DFT results

Na$_{2}$ZnO$_{2}$ in Ibam
functional: MACE-MPA-0 (machine-learned potential)
unit-cell volume: 277.6 Å³
number of atoms in the cell: 20
volume per atom: 13.88 Å³